DFT results

Compound	Functional	Remark	Result	measured
TiSi2 on Ga2AsSb(001)	r²SCAN with HSE06 band edges	this method failed a lab check: a barrier's change between two contacts on one III–V crystal; this method failed a lab check: a barrier's change between two nitrides or other such compounds on Si or Ge	ΦBn 0.08 eV; ΦBp 0.33 eV	-
Ti2Pd3 on an α-Ga2O3(0001) substrate	r²SCAN with HSE06 band edges	this method failed its lab check	ΦBn 0.33 eV; ΦBp 4.29 eV	-
MoTe2(001) [P21/m] on a Ca4Sb2O(001) [I4/mmm] substrate	r²SCAN+rVV10 with HSE06 band edges	this method failed a lab check: a barrier's change between two metals on one substrate	ΦBn 1.51 eV; ΦBp -0.14 eV	-
NbAs(101) [I41md] on a GaSb(110) [F-43m] substrate	r²SCAN+rVV10 with HSE06 band edges	this method failed a lab check: a barrier's change between two metals on one substrate	ΦBn 0.197 eV; ΦBp 0.418 eV	-
LaZn4 on a β-Ga2O3(001) substrate	r²SCAN with HSE06 band edges	this method failed its lab check	ΦBn 0.10 eV; ΦBp 4.09 eV	-
WSi2 on Si(001), with segregated Bi	r²SCAN with HSE06 band edges	this method failed its lab check	ΦBn 0.44 eV; ΦBp 0.68 eV	-
Bi on ZnSe(001)	r²SCAN with HSE06 band edges	this method failed a lab check: a barrier's change between two contacts on one III–V crystal; this method failed a lab check: a barrier's change between two nitrides or other such compounds on Si or Ge	ΦBn 1.30 eV; ΦBp 0.99 eV	Bi on ZnSe: Schottky barrier for electrons = 1.14 eV (300 K, n-type; average where reported values spread)
Re3B on an AlN(10-10) substrate	r²SCAN with HSE06 band edges	this method failed its lab check	ΦBn 2.55 eV; ΦBp 3.06 eV	-
NbS2/1L-WS2 contact	r²SCAN+rVV10 with HSE06 band edges	this method failed a lab check: a barrier's change between two contacts, against spectra	ΦBn 1.972 eV; ΦBp 0.095 eV	-
NiSi(001) [Pnma] on a Sr2ZnN2(001) [I4/mmm] substrate	r²SCAN+rVV10 with HSE06 band edges	this method failed a lab check: a barrier's change between two metals on one substrate	ΦBn 0.644 eV; ΦBp 0.977 eV	-
HfTe3(001) [P21/m] on a GaAs(110) [F-43m] substrate	r²SCAN+rVV10 with HSE06 band edges	this method failed a lab check: a barrier's change between two metals on one substrate	ΦBn 1.29 eV; ΦBp 0.0110 eV	-
NbN(10-10) [P-6m2] on a KH(100) [Fm-3m] substrate	r²SCAN+rVV10 with HSE06 band edges	this method failed a lab check: a barrier's change between two metals on one substrate	ΦBn 3.86 eV; ΦBp 0.648 eV	-
TiN(001) on LaPO4(010) (monazite structure)	r²SCAN+rVV10 with HSE06 band edges	-	ΦBn 2.33 eV	-
Mo2N(001) [I41/amd] on a FeGa3(001) [P42/mnm] substrate	r²SCAN+rVV10 with HSE06 band edges	this method failed a lab check: a barrier's change between two metals on one substrate	ΦBn 0.18 eV; ΦBp 0.74 eV	-
Ta2B on a diamond(100) substrate	r²SCAN with HSE06 band edges	this method failed its lab check	ΦBn 3.94 eV; ΦBp 1.35 eV	-
Hf(0001) [P63/mmc] on a Ba4Sb2O(001) [I4/mmm] substrate	r²SCAN+rVV10 with HSE06 band edges	this method failed a lab check: a barrier's change between two metals on one substrate	ΦBn -0.01 eV; ΦBp 0.96 eV	-